Within r2SCAN+rVV10, K2SmP2S7 (C2) (remark: 4f levels left out) is found to have an energy above hull (E_hull) of 0.0 meV per atom and a ρ of 2.73 g/cc.

Within r2SCAN+U and HSE06, MnSn(BO3)2 (R-3, no. 148) is found to have a band center of the strongest IR absorption of 1239 1/cm, an absolute infrared intensity of the most intense band of 5467 km/mol, a total IR intensity of 8271 km/mol and a largest ω_LO among the polar modes of 1401 1/cm.

Within r2SCAN meta-GGA, Rb2Be2Si2O7 (Pnn2, no. 34) (remark: signs depend on the cell's orientation) is found to have a d32 coefficient for second-harmonic generation of 0.13 pm/V, a d31 coefficient for second-harmonic generation of -0.09 pm/V and a d33 coefficient for second-harmonic generation of 0.04 pm/V.

the Ba-Zn compound BaZn5 (P6/mmm, no. 191) was studied in r2SCAN meta-GGA, where its real dielectric function ε_1(633 nm) equals -5.3 and its ε_2 at 633 nm equals 28.

Within r2SCAN meta-GGA, TiVC2 (titanium vanadium carbide) (R-3m, no. 166) is found to have a DOS at E_F of 0.40 per eV per atom.

CaB4O6F2 (P-1) was studied in r2SCAN meta-GGA, where its low-frequency dielectric constant equals 5.

Within r2SCAN meta-GGA, the (20-1) surface of Ca3Ag2In4 (C2/m) (ending in half a plane of Ca over Ag) is found to have a surface formation energy of 0.8 J/m^2.

Within r2SCAN+SOC, free carriers (electrons) in SrZn2N2 (strontium zinc nitride) (P-3m1, no. 164) is found to have a Seebeck coefficient S at T = 300 K and doping concentration 1e+18 cm⁻³ of -240 μV/K, a Seebeck coefficient S at T = 300 K and doping concentration 1e+19 cm⁻³ of -87 μV/K and a Seebeck coefficient S at T = 300 K and doping concentration 1e+20 cm⁻³ of -26 μV/K.

Within r2SCAN meta-GGA, ScMgZn (P-62m) is found to have a calculated bandgap energy of 0.0 eV.

Within r2SCAN+rVV10, SrCaMg2Bi4 (I4mm) is found to have a G-modulus of 25.3 GPa, a Young's modulus of elasticity of 61.7 GPa, a transverse contraction ratio of 0.22, a ρ of 6.90 g/cc, a bulk modulus under hydrostatic loading of 35.6 GPa and a universal anisotropy factor A_U of 0.32.

the Sc-Pd-Ga compound ScPdGa2 (Cmcm, no. 63) was studied in r2SCAN meta-GGA, where its second-order elastic constant C44 equals 68.3 GPa, its second-order elastic constant C55 equals 83.1 GPa and its second-order elastic constant C66 equals 39.3 GPa.

Within r2SCAN meta-GGA, the Hf-Ni-Cu-Al compound Hf2NiCu3Al2 (P3m1, no. 156) is found to have a unit-cell edge length a of 4.150 Å, a lattice parameter c of 7.892 Å, a ρ of 9.317 g/cc, a mean nearest-neighbour distance of 2.515 Å and an average distance from Al to its 6 nearest neighbors of 2.492 Å.

Within r2SCAN+rVV10, K3Au3Sb2 (potassium gold antimonide) (R-3m, no. 166) is found to have an electron effective mass m* of 0.22 m₀.

Within r2SCAN+rVV10, C3H3O3N2Br (P2_1/m, no. 11) is found to have a slope of E_g versus pressure of -150 meV/GPa, a calculated slope of E_g versus the natural logarithm of volume of 1.81 eV, a calculated dE_g^dir/d ln V of 1.81 eV and a bulk modulus under hydrostatic loading of 12.0 GPa.

Within r2SCAN+rVV10, chalcopyrite CdSiAs2 (I-42d, no. 122) is found to have a ρ of 5.09 g/cc, a formation energy with respect to competing phases of -49 meV per atom and an E_coh per atom of 3.26 eV per atom. Experiment gives it a density of 5.12 g/cm³ (chalcopyrite, X-ray density, X-ray diffraction).

Within r2SCAN+rVV10, FeGe8As7Te20 (Cm, no. 8) is found to have a cell volume per atom of 27 Å3/atom.

Within r2SCAN meta-GGA, Gd5AgS8 (I-4) is found to have a zz component of the Ag electric-field-gradient tensor in its principal axis system of 6.40 ×10²¹ V/m² and an EFG asymmetry (Ag) of 0.00.

Y3HgS (yttrium mercury sulfide) (Pnma, no. 62) was studied in r2SCAN meta-GGA, where its net magnetic moment μ equals 0.0 μB per atom.

Bi2FeO6 (bismuth iron oxide) (P4_2/mnm, no. 136) was studied in r2SCAN+DMFT at 600 K, paramagnetic, with an assumed rate for phonons, where its dc resistivity ρ at T = 600 K (DMFT) equals 243 μΩ cm and its S (DMFT, 600 K) equals 4.5 μV/K.

C4H12Pb (Pnma, no. 62) was studied in CHGNet 0.3.0+D3(BJ) (machine-learned potential), where its cell volume per atom equals 9 Å3/atom.

Within DFT (PBEsol), chalcopyrite CdGeAs2 (I-42d, no. 122) (+3% uniaxial strain parallel to [110]) is found to have a frequency of the lowest Γ-point optical mode (negative values denote imaginary frequencies) of 41.90 1/cm.

Sn3SeS2 (Pnma, no. 62) (temperature: 300) was studied in r2SCAN+rVV10, where its c-axis phonon thermal conductivity κ_ph at T = 300 K (Boltzmann transport equation, r²SCAN meta-GGA) equals 1.12 W m-1 K-1.

Within r2SCAN+rVV10, Sn6AsSe3S2 (C2/m) is found to have a B_0 of 58 GPa.

Within Ziman's formula (on r2SCAN's electron-phonon coupling, with PBEsol's spin-orbit correction), CsIn2SbAs (Pmmn, no. 59) (spin-orbit: if heavy) is found to have a temperature coefficient of the phonon-limited resistivity at 300 K (r2SCAN, with any spin-orbit correction) of 0.340 % per K.